DFT results

Zn2Rh3Zr3 (space group P6_3/mcm, no. 193) / r²SCAN / imaginary part of the dielectric constant due to interband transitions at 3 eV: 13 / imaginary part of the dielectric constant due to interband transitions at 5 eV: 9.0
cubic Laves phase Pt2Na / r²SCAN / imaginary part of the dielectric constant due to interband transitions at 0.5 eV: 19 / imaginary part of the dielectric constant due to interband transitions at 0.75 eV: 49 / imaginary part of the dielectric constant due to interband transitions at 1 eV: 32 / imaginary part of the dielectric constant due to interband transitions at 1.25 eV: 31 / imaginary part of the dielectric constant due to interband transitions at 1.5 eV: 45 / imaginary part of the dielectric constant due to interband transitions at 2 eV: 24
Al4GaAg3Ba2 (space group P-4m2, no. 115) / r²SCAN / imaginary part of the dielectric constant due to interband transitions at 0.5 eV: 83 / imaginary part of the dielectric constant due to interband transitions at 0.75 eV: 44 / imaginary part of the dielectric constant due to interband transitions at 1 eV: 28 / imaginary part of the dielectric constant due to interband transitions at 1.25 eV: 21 / imaginary part of the dielectric constant due to interband transitions at 1.5 eV: 21 / imaginary part of the dielectric constant due to interband transitions at 2 eV: 15
Ti3InSe6 (space group R-3, no. 148) / r2SCAN+rVV10 / imaginary part of the dielectric constant due to interband transitions at 3 eV: 6.4 / imaginary part of the dielectric constant due to interband transitions at 5 eV: 9.8
Bi3Cs2 (space group Fmmm, no. 69) / r2SCAN+rVV10 / imaginary part of the dielectric constant due to interband transitions at 0.5 eV: 7.4 / imaginary part of the dielectric constant due to interband transitions at 0.75 eV: 11 / imaginary part of the dielectric constant due to interband transitions at 1 eV: 12 / imaginary part of the dielectric constant due to interband transitions at 1.25 eV: 8.8 / imaginary part of the dielectric constant due to interband transitions at 1.5 eV: 14 / imaginary part of the dielectric constant due to interband transitions at 2 eV: 6.2
FeMnZr2 (space group Fm-3m, no. 225) / r²SCAN / imaginary part of the dielectric constant due to interband transitions at 0.5 eV: 37 / imaginary part of the dielectric constant due to interband transitions at 0.75 eV: 40 / imaginary part of the dielectric constant due to interband transitions at 1 eV: 19 / imaginary part of the dielectric constant due to interband transitions at 1.25 eV: 15 / imaginary part of the dielectric constant due to interband transitions at 1.5 eV: 14 / imaginary part of the dielectric constant due to interband transitions at 2 eV: 13
La2PdAg (space group P21/m) / r²SCAN / imaginary part of the dielectric constant due to interband transitions at 3 eV: 8.7 / imaginary part of the dielectric constant due to interband transitions at 5 eV: 5.6
YbB2O4 (space group Pbcn, no. 60) / r²SCAN / imaginary part of the dielectric constant due to interband transitions at 3 eV: 0.93 / imaginary part of the dielectric constant due to interband transitions at 5 eV: 0.63
CuNi3La2Si4 (space group P-4m2, no. 115) / r²SCAN / imaginary part of the dielectric constant due to interband transitions at 3 eV: 11 / imaginary part of the dielectric constant due to interband transitions at 5 eV: 10
Ga3Ir2La3 (space group Cmcm, no. 63) / r²SCAN / imaginary part of the dielectric constant due to interband transitions at 3 eV: 13 / imaginary part of the dielectric constant due to interband transitions at 5 eV: 7.3
InZnAu4Y2 (space group P4/mmm, no. 123) / r²SCAN / imaginary part of the dielectric constant due to interband transitions at 0.5 eV: 78 / imaginary part of the dielectric constant due to interband transitions at 0.75 eV: 51 / imaginary part of the dielectric constant due to interband transitions at 1 eV: 35 / imaginary part of the dielectric constant due to interband transitions at 1.25 eV: 25 / imaginary part of the dielectric constant due to interband transitions at 1.5 eV: 20 / imaginary part of the dielectric constant due to interband transitions at 2 eV: 9.6
Ag3Cu2Sc3 (space group P-62m, no. 189) / r²SCAN / imaginary part of the dielectric constant due to interband transitions at 0.5 eV: 79 / imaginary part of the dielectric constant due to interband transitions at 0.75 eV: 62 / imaginary part of the dielectric constant due to interband transitions at 1 eV: 46 / imaginary part of the dielectric constant due to interband transitions at 1.25 eV: 23 / imaginary part of the dielectric constant due to interband transitions at 1.5 eV: 14 / imaginary part of the dielectric constant due to interband transitions at 2 eV: 17
SrMg2Cu2 (space group C2/m) / r²SCAN / imaginary part of the dielectric constant due to interband transitions at 0.5 eV: 86 / imaginary part of the dielectric constant due to interband transitions at 0.75 eV: 52 / imaginary part of the dielectric constant due to interband transitions at 1 eV: 35 / imaginary part of the dielectric constant due to interband transitions at 1.25 eV: 22 / imaginary part of the dielectric constant due to interband transitions at 1.5 eV: 13 / imaginary part of the dielectric constant due to interband transitions at 2 eV: 6.5
Ni3Pd2Se8 (space group C2/m) / r²SCAN / imaginary part of the dielectric constant due to interband transitions at 0.5 eV: 78 / imaginary part of the dielectric constant due to interband transitions at 0.75 eV: 55 / imaginary part of the dielectric constant due to interband transitions at 1 eV: 41 / imaginary part of the dielectric constant due to interband transitions at 1.25 eV: 31 / imaginary part of the dielectric constant due to interband transitions at 1.5 eV: 24 / imaginary part of the dielectric constant due to interband transitions at 2 eV: 19
La5PdTe4 (space group I4/mmm) / r2SCAN+rVV10 / imaginary part of the dielectric constant due to interband transitions at 3 eV: 5.1 / imaginary part of the dielectric constant due to interband transitions at 5 eV: 8.7
AuPdFe (space group Cmcm, no. 63) / r²SCAN / imaginary part of the dielectric constant due to interband transitions at 0.5 eV: 57 / imaginary part of the dielectric constant due to interband transitions at 0.75 eV: 31 / imaginary part of the dielectric constant due to interband transitions at 1 eV: 23 / imaginary part of the dielectric constant due to interband transitions at 1.25 eV: 24 / imaginary part of the dielectric constant due to interband transitions at 1.5 eV: 21 / imaginary part of the dielectric constant due to interband transitions at 2 eV: 17
Ca2Ni4GaAs3 (space group P-4m2) / r²SCAN / imaginary part of the dielectric constant due to interband transitions at 3 eV: 5.6 / imaginary part of the dielectric constant due to interband transitions at 5 eV: 7.9
Ga5AgSr2 (space group Cmcm, no. 63) / r²SCAN / imaginary part of the dielectric constant due to interband transitions at 0.5 eV: 72 / imaginary part of the dielectric constant due to interband transitions at 0.75 eV: 58 / imaginary part of the dielectric constant due to interband transitions at 1 eV: 36 / imaginary part of the dielectric constant due to interband transitions at 1.25 eV: 33 / imaginary part of the dielectric constant due to interband transitions at 1.5 eV: 26 / imaginary part of the dielectric constant due to interband transitions at 2 eV: 22
Sn2CuPdBa (space group I-4m2, no. 119) / r²SCAN / imaginary part of the dielectric constant due to interband transitions at 3 eV: 8.5 / imaginary part of the dielectric constant due to interband transitions at 5 eV: 6.7
Al4GaCu3Sr2 (space group P-4m2, no. 115) / r²SCAN / imaginary part of the dielectric constant due to interband transitions at 3 eV: 8.4 / imaginary part of the dielectric constant due to interband transitions at 5 eV: 5.2
CuLa2BaS4 (space group Cmcm, no. 63) / r2SCAN+rVV10 / imaginary part of the dielectric constant due to interband transitions at 0.5 eV: 1.7 / imaginary part of the dielectric constant due to interband transitions at 0.75 eV: 9.2 / imaginary part of the dielectric constant due to interband transitions at 1 eV: 7.1 / imaginary part of the dielectric constant due to interband transitions at 1.25 eV: 4.9 / imaginary part of the dielectric constant due to interband transitions at 1.5 eV: 1.3 / imaginary part of the dielectric constant due to interband transitions at 2 eV: 1.1
MgScY2C (space group P4/mmm, no. 123) / r²SCAN / imaginary part of the dielectric constant due to interband transitions at 3 eV: 11 / imaginary part of the dielectric constant due to interband transitions at 5 eV: 5.2
BiZrHfSb (space group P-3m1, no. 164) / r2SCAN+rVV10 / imaginary part of the dielectric constant due to interband transitions at 3 eV: 16 / imaginary part of the dielectric constant due to interband transitions at 5 eV: 10
Bi2AuSm (space group P4/nmm, no. 129) / r2SCAN+rVV10 / imaginary part of the dielectric constant due to interband transitions at 0.5 eV: 72 / imaginary part of the dielectric constant due to interband transitions at 0.75 eV: 37 / imaginary part of the dielectric constant due to interband transitions at 1 eV: 26 / imaginary part of the dielectric constant due to interband transitions at 1.25 eV: 29 / imaginary part of the dielectric constant due to interband transitions at 1.5 eV: 32 / imaginary part of the dielectric constant due to interband transitions at 2 eV: 28
GaRhLa3 (space group C2/m, no. 12) / r²SCAN / imaginary part of the dielectric constant due to interband transitions at 3 eV: 14 / imaginary part of the dielectric constant due to interband transitions at 5 eV: 7.8
Mo3S3Br (space group R-3, no. 148) / r²SCAN / imaginary part of the dielectric constant due to interband transitions at 0.5 eV: 25 / imaginary part of the dielectric constant due to interband transitions at 0.75 eV: 6.2 / imaginary part of the dielectric constant due to interband transitions at 1 eV: 2.1 / imaginary part of the dielectric constant due to interband transitions at 1.25 eV: 2.5 / imaginary part of the dielectric constant due to interband transitions at 1.5 eV: 4.3 / imaginary part of the dielectric constant due to interband transitions at 2 eV: 12
Ag2Cs3Br7 (space group I4/mmm, no. 139) / r2SCAN+rVV10 / imaginary part of the dielectric constant due to interband transitions at 3 eV: 0.05 / imaginary part of the dielectric constant due to interband transitions at 5 eV: 0.67
Y8CP3S3 (space group R-3m, no. 166) / r²SCAN / imaginary part of the dielectric constant due to interband transitions at 3 eV: 5.3 / imaginary part of the dielectric constant due to interband transitions at 5 eV: 6.5
AlCu2S3 (space group Cc, no. 9) / r²SCAN / imaginary part of the dielectric constant due to interband transitions at 0.5 eV: 17 / imaginary part of the dielectric constant due to interband transitions at 0.75 eV: 10 / imaginary part of the dielectric constant due to interband transitions at 1 eV: 3.9 / imaginary part of the dielectric constant due to interband transitions at 1.25 eV: 2.3 / imaginary part of the dielectric constant due to interband transitions at 1.5 eV: 1.1 / imaginary part of the dielectric constant due to interband transitions at 2 eV: 0.57
Sc2Mg5Zn (space group Amm2) / r²SCAN / imaginary part of the dielectric constant due to interband transitions at 3 eV: 11 / imaginary part of the dielectric constant due to interband transitions at 5 eV: 5.0
Sn6Mg5Ca (space group C2/m, no. 12) / r²SCAN / imaginary part of the dielectric constant due to interband transitions at 3 eV: 17 / imaginary part of the dielectric constant due to interband transitions at 5 eV: 3.6
Ti4NbNi4P4 (space group I4/m) / r²SCAN / imaginary part of the dielectric constant due to interband transitions at 3 eV: 16 / imaginary part of the dielectric constant due to interband transitions at 5 eV: 10